Q: What does r2SCAN shifted to the HSE06 gap give for aluminum fluoride (AlF3) (Im-3)?
A: The long-wavelength refractive index is 1.36, the high-frequency relative permittivity is 1.85, the refractive index at 589 nm is 1.36, the Abbe number V_d is 160, the lowest photon energy with direct absorption coefficient α_dir ≥ 1 μm⁻¹ is 11.00 eV and the theoretical onset–gap separation (E_onset − E_gap) is 0.59 eV.
Measurements on AlF3 (R-3c) find a refractive index of 1.376.